DFT results

With DFT-r2SCAN, we obtain for a GaZr₄Si(100) slab (space group I422, #97) (outermost layer 2 Zr, subsurface GaSi) a WF of 2.84 eV.